Compound & Symmetry & Method & Total magnetic moment per atom [μB per atom] \\
\hline
CaAgF₄ & I4/mcm & r2SCAN & 0.0 \\